Computed values

Formula, Space group, Theory, Remark, Result
stannic oxide, Imma, DFT-PBEsol, -, conventional cell volume 520.1 Å³; number of atoms in the cell 24; volume per atom 21.67 Å³
lithium metazirconate, Fddd, DFT-r2SCAN, -, volume of the unit cell (96 atoms) 971.5 Å³
Pt6SnPb5, R32, DFT-r2SCAN, -, volume of the unit cell (hexagonal axes) 790.9 Å³; number of formula units Z 3; volume per atom 21.97 Å³
PoTe3Se8, P2/m, vdW-DF2, -, cell volume (Z = 1) 384.9 Å³
InScTe3, Cm, SevenNet-l3i5+D3(BJ) (machine-learned potential), -, cell volume V (10 atoms) 294.2 Å³
Ca2TaO4, I4/mmm, MACE-MPA-0 (machine-learned potential), -, cell volume (14 atoms) 193.8 Å³
Na3TaO8, I-42m, MACE-MPA-0 (machine-learned potential), doubtful: it relaxed to a cell whose proportions differ from the given one's by over 8%, cell volume 322.7 Å³; number of atoms in the cell 24; volume per atom 13.45 Å³
Pt4Ni, I4/m, DFT-PBEsol, -, conventional cell volume 142.1 Å³; number of formula units Z 2
MnFe2PtNi8, Pmm2, DFT-PBEsol, -, volume of the conventional unit cell (12 atoms) 133.7 Å³
AlSiP, R3m, DFT-r2SCAN, -, "unit-cell volume (hexagonal axes, Z = 6) 369.5 Å³"
GaAlAs2, P3m1, GFN1-xTB (tight binding), -, unit cell volume 91.22 Å³; number of formula units Z 1
CoPtPd2Si5, P3m1, PET-OMat-S (machine-learned potential), -, volume of the unit cell (Z = 1) 139.7 Å³; volume per atom 15.52 Å³
Ni2CuGa, P4/mmm, PET-OMat-S (machine-learned potential), -, volume of the conventional unit cell 46.80 Å³; number of formula units Z 1
NbMoGe2Si2, Amm2, rev-vdW-DF2, -, volume of the conventional unit cell 183.4 Å³; number of atoms in the cell 12
NaAlTe2, I-42d, DFT (LDA), -, unit cell volume (16 atoms) 504.0 Å³; volume per atom 31.50 Å³
La3GeTe2, P-3m1, r2SCAN+D4, -, cell volume 397.7 Å³; number of formula units Z 2; volume per atom 33.14 Å³